r2SCAN+rVV10 and r2SCAN run on CaAu2F12 [#5] finished: largest clamped film e31f = 0.21 C/m², largest harvesting figure = 1.3 GPa
r2SCAN+rVV10 and r2SCAN run on Ag2ScGaSe4 [#82] finished: largest clamped film e31f = 0.26 C/m², largest harvesting figure = 0.77 GPa